DFT results

rhombohedral yttrium oxyfluoride (space group R-3m)
functional: r2SCANh
unit-cell volume (hexagonal axes, 18 atoms): 234.7 Å³

MgSc2Sn2 (space group P4/mbm)
functional: WC
volume of the unit cell: 227.6 Å³
number of atoms in the cell: 10

Co2CuGe3 (space group P2_1/c)
functional: r2SCAN
volume of the unit cell: 322.3 Å³
number of formula units Z: 4

ReFe4 (space group I4/mmm)
functional: r2SCAN
cell volume V (Z = 2): 121.9 Å³